r²SCAN+rVV10 run on LiNa2AsBr6 [R3, No. 146] finished: dNN(As–Br) = 2.65 Å, dNN(Li–Br) = 2.66 Å, dNN(Na–Br) = 2.87 Å
r2SCAN meta-GGA run on Cu4CaSi2 [Cmmm, No. 65] finished: dNN(Cu–Si) = 2.34 Å, dNN(Ca–Si) = 3.11 Å
r²SCAN with HSE06 band edges run on beta-boron trioxide [Cmc2_1, No. 36], N replacing O, 8b position, fractional coordinates 0.21, 0.13, 0.35 (remark: further charges may be stable) finished: unpaired-electron count n_unp at a net charge of 0 = 1, unpaired-electron count n_unp at a net charge of -1 = 0.00
r²SCAN+U run on BaCaFe4O8 [P-31m] finished: conduction-band effective mass parallel to the ab plane = 17 m_e, electron effective mass along c = 37 m_e
r2SCAN meta-GGA run on SrPuB2O6 [R-3, No. 148] finished: dNN(B–O) = 1.38 Å, dNN(Pu–O) = 2.25 Å, dNN(Sr–O) = 2.54 Å
r²SCAN+rVV10 run on IrRbTe2 [R-3m, No. 166] finished: electron effective mass = 0.27 m_e
r²SCAN+rVV10 shifted to the HSE06 gap run on CsLuBeSe3 [Cmcm] finished: E_onset (direct absorption, α = 1/μm) = 3.08 eV, calculated offset of the absorption onset above the band gap = 0.12 eV, E_onset (direct absorption, α = 10/μm) = 3.91 eV, absorption coefficient at 589 nm from direct transitions = 0.00 per μm, ideal solar cell efficiency for a 0.5 μm thick absorber with direct absorption only = 3.4 %
HSE06 hybrid DFT run on α-TeO2 [P41212], Sb on Te's site finished: transition level (-/+) above Ev = 1.20 eV, transition level (-/+) below Ec = 2.96 eV
r2SCAN meta-GGA run on Al2AgCo [P4/mmm, No. 123] finished: main component Vzz of the EFG tensor at Al = 1.07 ×10²¹ V/m², asymmetry parameter η of the Al EFG tensor = 0.00, size of the Al NMR quadrupolar coupling CQ = 3.79 MHz, highest Al NQR frequency = 1.14 MHz
r2SCAN meta-GGA run on zinc molybdate [I4_1/a, No. 88] finished: lowest ω_opt(Γ) (< 0 if imaginary) = -51.16 1/cm
r2SCAN meta-GGA run on Bi2SbAsS6Se2 [P1, No. 1] finished: ΔEf = -0.1 eV per atom
DFT-LDA run on ZnAgTi [P-6m2, No. 187] (remark: without LO-TO splitting) finished: highest phonon wavenumber at q = 0 (without LO–TO splitting) = 219 1/cm
r2SCAN meta-GGA run on YPt4Ga2 [P42/mnm] finished: mean Y Bader volume = 15.2 Å^3, mean Pt Bader volume = 20.1 Å^3, mean Ga Bader volume = 12.0 Å^3
r2SCAN meta-GGA run on β-silicon nitride, C replacing Si paired with Mg replacing Si finished: pair binding energy for (C_Si-Mg_Si)[0] from C_Si[0] + Mg_Si[0] (positive means attraction) = 2.11 eV, pair binding energy for (C_Si-Mg_Si)[-] from C_Si[0] + Mg_Si[-] (positive means attraction) = 1.26 eV, pair binding energy for (C_Si-Mg_Si)[2-] from C_Si[0] + Mg_Si[2-] (positive means attraction) = 0.51 eV
r²SCAN with HSE06 band edges run on CuBeGaSe3 [Cm], Cu on Ga's site (remark: further charges may be stable) finished: double acceptor level (2-/-) above Ev = 1.12 eV, double acceptor level (2-/-) below Ec = 0.68 eV
PBEsol+D3 run on KLiSO4 [I-4, No. 82] (remark: without LO-TO splitting) finished: highest phonon wavenumber at q = 0 (without LO–TO splitting) = 1088 1/cm
r2SCAN meta-GGA run on Al2NiY [Cmcm, No. 63], (130) slab, treated as non-magnetic finished: WF = 3.7 eV
r2SCAN meta-GGA run on PdMo3V4 [P4/mmm, No. 123] finished: main component Vzz of the EFG tensor at V = -1.34 ×10²¹ V/m², asymmetry parameter η of the V EFG tensor = 0.91, size of the V NMR quadrupolar coupling CQ = 1.68 MHz, highest V NQR frequency = 0.328 MHz, main component Vzz of the EFG tensor at Pd = -0.37 ×10²¹ V/m², asymmetry parameter η of the Pd EFG tensor = 0.00
r²SCAN+U run on V2Fe3P6O24Te [P1, No. 1] finished: E_above_hull = 77 meV/atom, volumetric mass density = 3.68 g/cc, E_form (SOC) = -2.190 eV per atom
r2SCAN meta-GGA run on Ta3ZrMg2N6 [C2/m, No. 12] finished: Drude plasma frequency = 4.06 eV, Fermi-surface rms average of vF = 5.03 ×10⁵ m/s, ρλ = 16.4 ×10⁻¹⁶ Ω m², smallest principal plasma frequency = 2.87 eV, plasma frequency along the direction where it is highest = 4.78 eV, electrical resistivity times electron mean free path (ρ·λ) for transport along the best axis = 12.3 ×10⁻¹⁶ Ω m²
r²SCAN+rVV10 run on SbSe2O6 [R3, No. 146] finished: calculated Eg^SOC = 0.00 eV
r2SCAN meta-GGA run on Pd4MnTi3 [P4/mmm, No. 123], (110) slab, 8.7 Å thick finished: average DOS within approximately ±0.2 eV of the Fermi level = 0.835 states/eV per atom
r²SCAN+rVV10 run on Mg2In2Se5 [P-3m1] finished: size of the In NMR quadrupolar coupling CQ = 192 MHz, highest In NQR frequency = 32.1 MHz
r2SCAN meta-GGA run on LaNi2In2 [P4/nmm], (111) surface, no spin finished: surface energy σ = 1.0 J m⁻²